AlGaIn4P3Sb3 (space group Pmm2, no. 25) was studied in PBEsol, where its Vickers hardness HV from an empirical formula equals 4.356 GPa, its longitudinal sound speed in the polycrystalline material equals 4.329 km/s, its transverse elastic wave velocity in the polycrystal equals 2.386 km/s and its Debye temperature from elastic constants equals 261.7 K.